| compound | symmetry | system | theory | magnetic moment per atom [μB/atom] |
|---|---|---|---|---|
| Th₂AsON | P3m1 | - | DFT-r2SCAN | 0.00 |
| ordered CeAuSi₀.₅Ge₀.₅ | P3m1 | 1 + 1 superlattice | r2SCAN+SOC | 0.34 |
| L10 TiGa | - | - | DFT-r2SCAN | 0.00 |
| half-Heusler TiIrSb | F-43m | - | DFT-r2SCAN | 0.00 |
| Zr2FeIr2CoAl2 | P-4m2 | +0.5% uniaxial strain along [001] | DFT-r2SCAN | 0.12 |
| Ba3Ag | Immm | - | DFT-r2SCAN | 0.14 |
| Sr₆CdSn(BO₃)₆ | R3̄ | - | r2SCANh | 0.00 |
| Fe3Pt12Al | P4/mmm | +1.5% biaxial strain in the (001) plane | DFT-HSE06 | 0.42 |
| Na2FeSnO4 | P2/m | - | r2SCAN+U | 0.00 |
| CeMgTl | P-62m | - | DFT-r2SCAN | 0.00 |
| TiWC₂ | P6₃/mmc | - | DFT-r2SCAN | 0.00 |
| T2-phase sodium niobium oxide | - | - | DFT-r2SCAN | 0.00 |
| AgTaSb₂S₆ | P2₁ | - | r2SCAN+rVV10 | 0.00 |
| LiMnPt2Sn2 | P-4m2 | - | DFT-r2SCAN | 0.67 |
| Ba2CuCr2F14 | C2/c | - | r2SCAN+U | 0.16 |
| NbV3Mn4 | Pmmm | - | DFT-r2SCAN | 0.22 |